With r2SCAN, we obtain for LiScSe₂ in R3̄m, no. 166 a constant-volume heat capacity at 50 K of 25.6 J/(mol K), a constant-volume heat capacity at 100 K of 62.8 J/(mol K), a constant-volume heat capacity at 200 K of 87.6 J/(mol K), a constant-volume heat capacity at 298 K of 94.0 J/(mol K), a constant-volume heat capacity at 600 K of 98.4 J/(mol K) and a constant-volume heat capacity at 1000 K of 99.2 J/(mol K).
With r2SCAN, we obtain for Sc₈InS₄ in I4/m, no. 87 a distance to the convex hull of 81 meV/atom, an atomization energy per atom of 4.92 eV per atom, a D(E_F) of 0.38 per eV per atom, a bare linear specific-heat coefficient γ_b of 11.8 mJ/(mol K²) and a ρ_calc of 3.72 g/cm^3.
With r2SCAN, we obtain for ScNiAl in P6̄2m, no. 189 a distance to the convex hull of 10 meV/atom, an atomization energy per atom of 4.73 eV per atom, a D(E_F) of 0.78 per eV per atom, a bare linear specific-heat coefficient γ_b of 5.49 mJ/(mol K²) and a ρ_calc of 4.60 g/cm^3.
With r2SCAN, we obtain for Fe2Pt3Ag in P4/mmm a distance to the convex hull of 18 meV/atom, an atomization energy per atom of 5.12 eV per atom, a D(E_F) of 0.66 per eV per atom, a bare linear specific-heat coefficient γ_b of 9.36 mJ/(mol K²), a ρ_calc of 15.17 g/cm^3 and a ΔE_f with SOC of -0.233 eV per atom.
Calculations on Ca₃Au₂Ga₉ in Immm, no. 71 with r2SCAN yield a distance to the convex hull of 43 meV/atom, an atomization energy per atom of 3.26 eV per atom, a D(E_F) of 0.23 per eV per atom, a bare linear specific-heat coefficient γ_b of 7.7 mJ/(mol K²), a ρ_calc of 7.08 g/cm^3 and a ΔE_f with SOC of -0.504 eV per atom.
Calculations on Sc₆MgAl₂ in P4₂/mnm, no. 136 with r2SCAN yield a distance to the convex hull of 86 meV/atom, an atomization energy per atom of 3.85 eV per atom, a D(E_F) of 0.81 per eV per atom, a bare linear specific-heat coefficient γ_b of 17.28 mJ/(mol K²) and a ρ_calc of 2.92 g/cm^3.
Calculations on BiThTe in P4/nmm, no. 129 with r2SCAN+rVV10 yield a distance to the convex hull of 0.0 meV/atom, an atomization energy per atom of 4.89 eV per atom, a D(E_F) of 0.48 per eV per atom, a bare linear specific-heat coefficient γ_b of 3.39 mJ/(mol K²), a ρ_calc of 10.13 g/cm^3 and a ΔE_f with SOC of -1.074 eV per atom.
Calculations on non-crystalline Ge–As–Te (14 at.% Ge, 8 at.% As and 78 at.% Te) with r2SCAN+rVV10 (remark: a learned potential made the glass) yield a vibrational contribution to the entropy at 300 K of 5.89 k_B per atom and a zero point energy E_ZP of 18.8 meV/atom.